Computed values

SnLi$_{4}$SiS$_{6}$ in Cm, monoclinic / HSE / calculated smallest direct gap: 3.663 eV
Hf4ZrSe10, sheet, +1.5% biaxial strain in its plane / HSE / calculated smallest direct gap: 2.101 eV
AlGa$_{3}$P$_{2}$Sb$_{2}$ in P3m1, trigonal / HISS (remark: doubtful) / calculated smallest direct gap: 0.472 eV
Bi$_{2}$ZnO$_{6}$ in P$\bar{3}$1m, trigonal / HSE / calculated smallest direct gap: 1.492 eV [observed: Bi2ZnO6 (P42/mnm): band gap 1.8 eV (approximate, n-type conductor)]